Calculated properties

r²SCAN predicts that LaRh5As2 (space group Immm) has a width of hyperbolic range of 0.00 eV and a mean interband ε2 from 800 to 2500 nm of 38. r²SCAN predicts that orthorhombic CaIrSr₂ (space group Pnma) has a width of hyperbolic range of 0.00 eV and a mean interband ε2 from 800 to 2500 nm of 22. r²SCAN predicts that orthorhombic CaGeSn (space group Cmcm) has a width of hyperbolic range of 0.00 eV and a mean interband ε2 from 800 to 2500 nm of 32. r²SCAN gives monoclinic Ca₂Pd₂Sn₃ (space group C2/m) a width of hyperbolic range of 0.00 eV and a mean interband ε2 from 800 to 2500 nm of 29. r²SCAN predicts that tetragonal S₂Tb (space group P4/nmm) has a width of hyperbolic range of 1.95 eV and a mean interband ε2 from 800 to 2500 nm of 1.1. r²SCAN predicts that rhombohedral S₈Sc₃Y₅ (space group R3̄m) has a width of hyperbolic range of 0.00 eV and a mean interband ε2 from 800 to 2500 nm of 3.5. r²SCAN predicts that PtCu3Zn4 (space group Pmma) has a width of hyperbolic range of 0.00 eV and a mean interband ε2 from 800 to 2500 nm of 34. r²SCAN gives monoclinic Ag₄Ca₃Sn₂ (space group C2/m) a width of hyperbolic range of 0.00 eV and a mean interband ε2 from 800 to 2500 nm of 25. r²SCAN gives rhombohedral AsAu₂Sb (space group R3̄m) a width of hyperbolic range of 0.00 eV and a mean interband ε2 from 800 to 2500 nm of 68. r²SCAN predicts that La3Mg3Ir2Pd (space group P-62m) has a width of hyperbolic range of 0.00 eV and a mean interband ε2 from 800 to 2500 nm of 46. r²SCAN predicts that monoclinic Au₇Pd₃ (space group C2/m) has a width of hyperbolic range of 0.00 eV and a mean interband ε2 from 800 to 2500 nm of 22. r²SCAN gives rhombohedral AlGa₄Zn₃ (space group R3̄m) a width of hyperbolic range of 0.00 eV and a mean interband ε2 from 800 to 2500 nm of 44. r²SCAN gives trigonal Al₄BaCa (space group P3̄m1) a width of hyperbolic range of 0.00 eV and a mean interband ε2 from 800 to 2500 nm of 46. r²SCAN gives La8InGa2 (space group Immm) a width of hyperbolic range of 0.00 eV and a mean interband ε2 from 800 to 2500 nm of 51. r²SCAN gives Zr2Ni9Ga (space group P4/mmm) a width of hyperbolic range of 0.00 eV and a mean interband ε2 from 800 to 2500 nm of 38. r²SCAN predicts that tetragonal MgNi₂Zn₂ (space group P4/mbm) has a width of hyperbolic range of 0.00 eV and a mean interband ε2 from 800 to 2500 nm of 33. r²SCAN gives orthorhombic Au₂InSn₃ (space group Ibam) a width of hyperbolic range of 0.00 eV and a mean interband ε2 from 800 to 2500 nm of 62. r²SCAN gives monoclinic Cu₂La₅Pd₅ (space group C2/m) a width of hyperbolic range of 0.00 eV and a mean interband ε2 from 800 to 2500 nm of 36. r²SCAN gives trigonal InLaPtRh (space group P3̄m1) a width of hyperbolic range of 0.00 eV and a mean interband ε2 from 800 to 2500 nm of 41. r²SCAN predicts that tetragonal La₂Pd₄RhSb₃ (space group P4̄m2) has a width of hyperbolic range of 0.00 eV and a mean interband ε2 from 800 to 2500 nm of 31. r²SCAN gives La8PtSn2 (space group C2/m) a width of hyperbolic range of 0.00 eV and a mean interband ε2 from 800 to 2500 nm of 43. r²SCAN predicts that tetragonal In₃Sc₄Zn (space group P4/mmm) has a width of hyperbolic range of 0.00 eV and a mean interband ε2 from 800 to 2500 nm of 32. r²SCAN predicts that TaNbMo6 (space group Amm2) has a width of hyperbolic range of 0.00 eV and a mean interband ε2 from 800 to 2500 nm of 40. r²SCAN gives trigonal AuNiSb₂ (space group P3̄m1) a width of hyperbolic range of 0.00 eV and a mean interband ε2 from 800 to 2500 nm of 45.